Simulation summary

## hexagonal Y₂PtAl₃ (P6₃/mmc)
DFT (r2SCAN) results
V_zz at the Y nucleus: 2.15 ×10²¹ V/m²
asymmetry parameter of the electric field gradient at Y: 0.00
V_zz at the Al nucleus: 1.23 ×10²¹ V/m²
asymmetry parameter of the electric field gradient at Al: 0.62
absolute value of the nuclear quadrupole coupling constant of aluminum: 4.37 MHz
highest ν_NQR(Al): 1.23 MHz

## monoclinic Ti₃Nb₂C₄ (C2/m), (001) surface, 13.1 Å thin film
N12 results
remark: doubtful: it includes the strain energy of another functional's geometry
surface energy σ: 2.63 J/m2

## Ta4Mo3 (I4/mmm), +2% uniaxial strain along [100]
DFT (r2SCAN) results
R(589 nm): 54.03 %
index of refraction at 589 nm: 3.431
Im(ñ) at 589 nm: 3.197
index of refraction at 193 nm: 1.168
Im(ñ) at 193 nm: 3.261

## tetragonal BaZn₂GeSi (I4mm)
DFT (r2SCAN) results
avg. Im ε_inter for λ from 800 to 2500 nm: 14

## TiN(001) film on InP(001) substrate, S on the P site at the interface, sheet concentration of 1.43×10¹⁴ atoms/cm²
hybrid DFT (HSE06) results
remark: an idealized interface; the same calculation in r2SCAN failed its lab check on Si and Ge
energy at the P site in bulk InP relative to the main interface site: 1.44 eV
energy relative to the main interface site (P site, third atomic layer of InP): 0.82 eV
energy of the P-site substitutional defect in the first atomic layer on the InP side, relative to the primary interface site: 0.00 eV

## Mg3Ga4Al2 (C2/m)
DFT (r2SCAN) results
Drude plasma energy ħΩ_p: 4.90 eV
Fermi-surface rms average of v_F: 8.19 ×10⁵ m/s
product of resistivity and mean free path: 18.2 ×10⁻¹⁶ Ω m²
lowest Drude plasma frequency: 3.65 eV
largest principal value of ω_p: 5.59 eV
product of bulk resistivity and mean free path (ρ_0λ) along the optimal axis: 14.3 ×10⁻¹⁶ Ω m²

## Fm-3m Rb2Se(110) on Pna21 BiInO3(100)
r2SCAN+rVV10 with HSE06 band edges results
valence band discontinuity ΔE_v (positive if higher in the film): 0.57 eV

## tetragonal LaCuSbO (P4/nmm)
DFT (r2SCAN) results
λ at the reflectance dip: 670 nm
reflectivity at the dip wavelength: 11 %

## orthorhombic B₂NP (Pmn2₁), external pressure of 3 GPa
DFT (r2SCAN) results
lattice constant a: 2.867 Å
unit-cell parameter b: 5.046 Å
cell parameter along the c axis: 4.723 Å
D_calc: 3.237 g/cm³
mean nearest-neighbour distance: 1.675 Å
shortest N–neighbor distance in the first coordination shell: 1.577 Å

## monoclinic MoO₂(100) on top of hexagonal CaP(101̄0), coincidence cell 2
r2SCAN+rVV10 results
remark: this method failed a lab check: work of separation
separation work: 1.80 J/m2

## HfZrO4 (Pc), F on O's site next to Si on Hf's site, an ordered alloy
DFT (r2SCAN) results
metastable (+1/0) donor level above the valence band: 4.33 eV
metastable (0/-1) acceptor level above the valence band: 4.10 eV

## monoclinic KAgHgBr₅ (C2/c)
r2SCAN+rVV10 results
number of electrons in occupied 3p states per K atom: 6.0
occupied K 3p band center relative to the Fermi level: -12.53 eV
number of electrons in occupied 4d states per Ag atom: 9.6
occupied Ag 4d band center relative to the Fermi level: -3.44 eV
number of electrons in occupied 5d states per Hg atom: 10
occupied Hg 5d band center relative to the Fermi level: -6.14 eV